formula & space group & theory & result \\
\hline
Ba3LuSb3 & C2/c, monoclinic & r²SCAN+rVV10 & principal component of the electric field gradient at the lutetium site 6.22 ×10²¹ V/m²; electric field gradient asymmetry η at the lutetium nucleus 0.46; Lu quadrupolar coupling constant CQ (absolute value) 525 MHz; frequency of the uppermost Lu NQR line 110 MHz \\
CaPd4As3 & P4/mmm, tetragonal & r2SCAN & principal component of the electric field gradient at the calcium site -0.60 ×10²¹ V/m²; electric field gradient asymmetry η at the calcium nucleus 0.00; Ca quadrupolar coupling constant CQ (absolute value) 0.595 MHz; frequency of the uppermost Ca NQR line 0.128 MHz \\
HfZr5Ti2 & Immm, orthorhombic & r2SCAN & principal component of the electric field gradient at the hafnium site -3.82 ×10²¹ V/m²; electric field gradient asymmetry η at the hafnium nucleus 0.29; Hf quadrupolar coupling constant CQ (absolute value) 312 MHz; frequency of the uppermost Hf NQR line 66.2 MHz; principal component of the electric field gradient at the titanium site -1.14 ×10²¹ V/m²; electric field gradient asymmetry η at the titanium nucleus 0.33 \\
Sr2PtAgZn6 & C2/m, monoclinic & r2SCAN & principal component of the electric field gradient at the strontium site 3.27 ×10²¹ V/m²; electric field gradient asymmetry η at the strontium nucleus 0.74; Sr quadrupolar coupling constant CQ (absolute value) 24.1 MHz; frequency of the uppermost Sr NQR line 3.83 MHz; principal component of the electric field gradient at the silver site -7.74 ×10²¹ V/m² \\
Rb2PbZnF6 & Fm-3m, cubic & r2SCAN & principal component of the electric field gradient at the rubidium site 0.00 ×10²¹ V/m²; principal component of the electric field gradient at the lead site 0.00 ×10²¹ V/m²; principal component of the electric field gradient at the zinc site 0.00 ×10²¹ V/m²; principal component of the electric field gradient at the fluorine site 6.42 ×10²¹ V/m²; electric field gradient asymmetry η at the fluorine nucleus 0.00 \\
FeCrO3 & R-3, rhombohedral & r²SCAN+U & principal component of the electric field gradient at the oxygen site -3.71 ×10²¹ V/m²; electric field gradient asymmetry η at the oxygen nucleus 0.41; O quadrupolar coupling constant CQ (absolute value) 2.30 MHz; frequency of the uppermost O NQR line 0.668 MHz \\
Hg3ZrSe2Cl6 & P-3m1, trigonal & r²SCAN+rVV10 & principal component of the electric field gradient at the zirconium site 0.91 ×10²¹ V/m²; electric field gradient asymmetry η at the zirconium nucleus 0.00; Zr quadrupolar coupling constant CQ (absolute value) 3.88 MHz; frequency of the uppermost Zr NQR line 1.16 MHz; principal component of the electric field gradient at the selenium site -11.0 ×10²¹ V/m²; electric field gradient asymmetry η at the selenium nucleus 0.00 \\
Ba2PdIn & R3m & r²SCAN+rVV10 & principal component of the electric field gradient at the palladium site 9.12 ×10²¹ V/m²; electric field gradient asymmetry η at the palladium nucleus 0.00; Pd quadrupolar coupling constant CQ (absolute value) 146 MHz; frequency of the uppermost Pd NQR line 43.7 MHz; principal component of the electric field gradient at the indium site 12.7 ×10²¹ V/m²; electric field gradient asymmetry η at the indium nucleus 0.00 \\